Computed values

neodymium ruthenium oxide (Nd₃RuO₇) [Amm2] was studied in r²SCAN, where its density of states effective mass for electrons equals 2.6 m0, its effective density of states in the conduction band at 300 K equals 1e+20 cm⁻³, its spacing of the two lowest conduction bands in the spin channel of the CBM equals 0.00 eV, its hole eff. mass equals 38 m0, its hole density-of-states effective mass equals 14 m0 and its effective DOS N_v (T = 300 K) equals 1.3e+21 cm⁻³. Within r²SCAN+U, CaMn2O(PO4)2 [Pnma] is found to have a density of states effective mass for electrons of 2.0 m0, an effective density of states in the conduction band at 300 K of 7.3e+19 cm⁻³, a spacing of the two lowest conduction bands in the spin channel of the CBM of 0.00 eV, a separation between E_c↑ and E_c↓ of 2.54 eV, a hole eff. mass of 2.1 m0 and a hole density-of-states effective mass of 6.3 m0. Within r²SCAN+rVV10, Cd₄SiSe₆ [Cc] is found to have a density of states effective mass for electrons of 0.16 m0, an effective density of states in the conduction band at 300 K of 1.5e+18 cm⁻³, an E_CB2 − E_CB1 of 1.33 eV, a hole eff. mass of 1.1 m0, a hole density-of-states effective mass of 1.3 m0 and an effective DOS N_v (T = 300 K) of 3.6e+19 cm⁻³. Within r²SCAN+rVV10, C₁₅H₁₆N₂ [P1̄] is found to have a density of states effective mass for electrons of 2.9 m0, an effective density of states in the conduction band at 300 K of 1.2e+20 cm⁻³, an E_CB2 − E_CB1 of 0.09 eV, a hole eff. mass of 3.6 m0, a hole density-of-states effective mass of 4.1 m0 and an effective DOS N_v (T = 300 K) of 2.1e+20 cm⁻³. neodymium nickel oxide (Nd₄Ni₃O₈) [I4/mmm] was studied in r²SCAN+U, where its density of states effective mass for electrons equals 2.3 m0, its effective density of states in the conduction band at 300 K equals 8.5e+19 cm⁻³, its spacing of the two lowest conduction bands in the spin channel of the CBM equals 0.01 eV, its hole eff. mass equals 8.9 m0, its hole density-of-states effective mass equals 7.6 m0 and its effective DOS N_v (T = 300 K) equals 5.2e+20 cm⁻³. Within r²SCAN, CrLaOS₂ [Pnma] is found to have a density of states effective mass for electrons of 1.9 m0, an effective density of states in the conduction band at 300 K of 6.5e+19 cm⁻³, a spacing of the two lowest conduction bands in the spin channel of the CBM of 0.00 eV, a separation between E_c↑ and E_c↓ of 0.09 eV, a hole eff. mass of 1.1 m0 and a hole density-of-states effective mass of 1.5 m0. C₁₂H₁₆Cl₂N₂O [P1̄] was studied in r²SCAN+rVV10, where its density of states effective mass for electrons equals 5.8 m0, its effective density of states in the conduction band at 300 K equals 3.5e+20 cm⁻³, its E_CB2 − E_CB1 equals 0.16 eV, its hole eff. mass equals 19 m0, its hole density-of-states effective mass equals 9.7 m0 and its effective DOS N_v (T = 300 K) equals 7.5e+20 cm⁻³. rubidium bismuth zinc oxide (RbBiZnO₃) [P2₁/m] was studied in r²SCAN, where its density of states effective mass for electrons equals 1.3 m0, its effective density of states in the conduction band at 300 K equals 3.5e+19 cm⁻³, its E_CB2 − E_CB1 equals 0.81 eV, its hole eff. mass equals 6.8 m0, its hole density-of-states effective mass equals 11 m0 and its effective DOS N_v (T = 300 K) equals 8.6e+20 cm⁻³. Within r²SCAN, BiCdS2Cl [Pnma] is found to have a density of states effective mass for electrons of 0.79 m0, an effective density of states in the conduction band at 300 K of 1.8e+19 cm⁻³, an E_CB2 − E_CB1 of 0.00 eV, a hole eff. mass of 2.4 m0, a hole density-of-states effective mass of 3.4 m0 and an effective DOS N_v (T = 300 K) of 1.6e+20 cm⁻³. Within r²SCAN+rVV10, Ba₂N₂Te [C2/c] is found to have a density of states effective mass for electrons of 1.7 m0, an effective density of states in the conduction band at 300 K of 5.7e+19 cm⁻³, a spacing of the two lowest conduction bands in the spin channel of the CBM of 0.04 eV, a hole eff. mass of 3.7 m0, a hole density-of-states effective mass of 6.0 m0 and an effective DOS N_v (T = 300 K) of 3.7e+20 cm⁻³. AcBaBS₄ [P2₁/m] was studied in r²SCAN, where its density of states effective mass for electrons equals 1.4 m0, its effective density of states in the conduction band at 300 K equals 4.1e+19 cm⁻³, its E_CB2 − E_CB1 equals 0.53 eV, its hole eff. mass equals 0.89 m0, its hole density-of-states effective mass equals 1.8 m0 and its effective DOS N_v (T = 300 K) equals 6e+19 cm⁻³. lithium actinium rhodium hydride (Li₂AcRhH₈) [P3̄m1] was studied in r²SCAN, where its density of states effective mass for electrons equals 1.1 m0, its effective density of states in the conduction band at 300 K equals 2.8e+19 cm⁻³, its E_CB2 − E_CB1 equals 1.74 eV, its hole eff. mass equals 0.67 m0, its hole density-of-states effective mass equals 0.90 m0 and its effective DOS N_v (T = 300 K) equals 2.2e+19 cm⁻³. Within r²SCAN, BaAl4As2O12 [I4/m] is found to have a density of states effective mass for electrons of 0.58 m0, an effective density of states in the conduction band at 300 K of 1.1e+19 cm⁻³, an E_CB2 − E_CB1 of 0.33 eV, a hole eff. mass of 2.5 m0, a hole density-of-states effective mass of 2.4 m0 and an effective DOS N_v (T = 300 K) of 9.3e+19 cm⁻³. lithium thallium strontium bromide (LiTlSr₂Br₆) [R3] was studied in r²SCAN+rVV10, where its density of states effective mass for electrons equals 0.99 m0, its effective density of states in the conduction band at 300 K equals 2.5e+19 cm⁻³, its E_CB2 − E_CB1 equals 0.83 eV, its hole eff. mass equals 5.7 m0, its hole density-of-states effective mass equals 9.5 m0 and its effective DOS N_v (T = 300 K) equals 7.4e+20 cm⁻³. Within r²SCAN, mercury zinc palladium fluoride (HgZnPdF₆) [P3̄1c] is found to have a density of states effective mass for electrons of 0.48 m0, an effective density of states in the conduction band at 300 K of 8.3e+18 cm⁻³, a spacing of the two lowest conduction bands in the spin channel of the CBM of 0.69 eV, a hole eff. mass of 14 m0, a hole density-of-states effective mass of 15 m0 and an effective DOS N_v (T = 300 K) of 1.4e+21 cm⁻³. Within r²SCAN+rVV10, Ga₂Te₂S [Cc] is found to have a density of states effective mass for electrons of 0.53 m0, an effective density of states in the conduction band at 300 K of 9.8e+18 cm⁻³, an E_CB2 − E_CB1 of 0.34 eV, a hole eff. mass of 0.51 m0, a hole density-of-states effective mass of 0.86 m0 and an effective DOS N_v (T = 300 K) of 2e+19 cm⁻³.